Calculated properties

stannite Cu2HgGeS4 was studied in r²SCAN, where its formation energy from the elements equals -0.38 eV atom⁻¹. Zr4AsTe5 in C2/m was studied in r²SCAN, where its formation energy from the elements equals -1.10 eV atom⁻¹. TlBiPo2 in R-3m was studied in r2SCAN+rVV10, where its formation energy from the elements equals -0.22 eV atom⁻¹. Cu3B2P2O9(HPO4)(OH)2 in Cc was studied in r²SCAN, where its formation energy from the elements equals -1.83 eV atom⁻¹. Within rSCAN, tetragonal FePbGe (iron lead germanide) in P4/mbm (remark: doubtful: it includes the strain energy of another functional's geometry) is found to have a formation energy from the elements of 0.29 eV atom⁻¹. monoclinic TiNb4C4 (titanium niobium carbide) in Cm was studied in r²SCAN, where its formation energy from the elements equals -0.74 eV atom⁻¹. Within HSE, MnNiCl6 in P-31m (remark: doubtful: it includes the strain energy of another functional's geometry) is found to have a formation energy from the elements of -0.95 eV atom⁻¹. Within r²SCAN, tetragonal Ca5Pd2Pt intermetallic in I4/mcm is found to have a formation energy from the elements of -0.67 eV atom⁻¹.